Calculated properties

r2SCAN-L run on CsRb3S2 (P-4m2, tetragonal) finished: electron band mass = 0.36 mₑ